Calculated properties

Task: estimate the PET-OMAD-S (machine-learned potential) result for defect chalcopyrite cadmium gallium telluride (CdGa2Te4).
Answer: mean linear thermal expansion coefficient at 300 K 9.857 10⁻⁶/K, mean Grüneisen parameter at 300 K 0.662, heat capacity at constant pressure at 300 K 169.89 J/(mol K) and entropy at 298.15 K 308.49 J/(mol K)

Q: What does PET-OMAD-S (machine-learned potential) give for rhombohedral Ta<sub>2</sub>ZrB<sub>6</sub> (space group R-3m, #166)?
A: The mean linear thermal expansion coefficient at 300 K is 6.363 10⁻⁶/K, the mean Grüneisen parameter at 300 K is 1.657, the heat capacity at constant pressure at 300 K is 150.12 J/(mol K) and the entropy at 298.15 K is 131.58 J/(mol K).

Task: estimate the PBE result for rhombohedral Ti<sub>2</sub>TaB<sub>6</sub> (space group R-3m, #166).
Answer: mean linear thermal expansion coefficient at 300 K 5.077 10⁻⁶/K, mean Grüneisen parameter at 300 K 1.416, heat capacity at constant pressure at 300 K 139.95 J/(mol K) and entropy at 298.15 K 101.25 J/(mol K)

Task: estimate the PET-OMAD-S (machine-learned potential) result for Al6PN5 (space group P31m).
Answer: mean linear thermal expansion coefficient at 300 K 4.084 10⁻⁶/K, mean Grüneisen parameter at 300 K 0.870, heat capacity at constant pressure at 300 K 200.3 J/(mol K) and entropy at 298.15 K 151.4 J/(mol K)

Q: What does PET-OMAD-S (machine-learned potential) give for rocksalt scandium monoselenide (ScSe)?
A: The mean linear thermal expansion coefficient at 300 K is 9.668 10⁻⁶/K, the mean Grüneisen parameter at 300 K is 1.397, the heat capacity at constant pressure at 300 K is 47.52 J/(mol K) and the entropy at 298.15 K is 65.22 J/(mol K).

Task: estimate the PET-OMAD-S (machine-learned potential) result for cubic Mo<sub>3</sub>Cr (space group Fm-3m, #225).
Answer: mean linear thermal expansion coefficient at 300 K 5.580 10⁻⁶/K, mean Grüneisen parameter at 300 K 1.604, heat capacity at constant pressure at 300 K 93.00 J/(mol K) and entropy at 298.15 K 111.56 J/(mol K)

Q: What does PET-OMAD-S (machine-learned potential) give for cubic YCu (space group Pm-3m, #221)?
A: The mean linear thermal expansion coefficient at 300 K is 14.40 10⁻⁶/K, the mean Grüneisen parameter at 300 K is 1.554, the heat capacity at constant pressure at 300 K is 49.60 J/(mol K) and the entropy at 298.15 K is 85.06 J/(mol K).

Q: What does PBEsol give for AlB2-type lutetium diboride (LuB2)?
A: The mean linear thermal expansion coefficient at 300 K is 5.981 10⁻⁶/K, the mean Grüneisen parameter at 300 K is 1.253, the heat capacity at constant pressure at 300 K is 53.31 J/(mol K) and the entropy at 298.15 K is 49.89 J/(mol K).

Q: What does PET-OMAD-S (machine-learned potential) give for rocksalt tantalum carbide (TaC) (space group Fm-3m, #225)?
A: The mean linear thermal expansion coefficient at 300 K is 6.009 10⁻⁶/K, the mean Grüneisen parameter at 300 K is 1.992, the heat capacity at constant pressure at 300 K is 37.04 J/(mol K) and the entropy at 298.15 K is 46.48 J/(mol K).
As measured, TaC (Fm-3m) has a linear thermal expansion coefficient of 6.3 10⁻⁶/K (fcc), a heat capacity of 36.85 J/(mol K) (B1, 300 K, stoichiometric TaC1.00) and a standard entropy of 10.1 cal/(mol K) (298 K).

Task: estimate the PBEsol result for B1 cesium hydride (CsH) (remark: doubtful).
Answer: mean linear thermal expansion coefficient at 300 K 35.99 10⁻⁶/K, mean Grüneisen parameter at 300 K 1.019, heat capacity at constant pressure at 300 K 41.38 J/(mol K) and entropy at 298.15 K 72.18 J/(mol K)
In the lab, it shows a heat capacity of 40.6 J/(mol K) (298 K).

Q: What does PET-OMAD-S (machine-learned potential) give for cubic ordered Hf<sub>0.75</sub>Zr<sub>0.25</sub>C (space group Pm-3m, #221)?
A: The mean linear thermal expansion coefficient at 300 K is 6.201 10⁻⁶/K, the mean Grüneisen parameter at 300 K is 1.615, the heat capacity at constant pressure at 300 K is 38.62 J/(mol K) and the entropy at 298.15 K is 39.84 J/(mol K).

Q: What does PET-OMAD-S (machine-learned potential) give for B2 ruthenium aluminide (RuAl)?
A: The mean linear thermal expansion coefficient at 300 K is 8.242 10⁻⁶/K, the mean Grüneisen parameter at 300 K is 1.806, the heat capacity at constant pressure at 300 K is 44.98 J/(mol K) and the entropy at 298.15 K is 51.48 J/(mol K).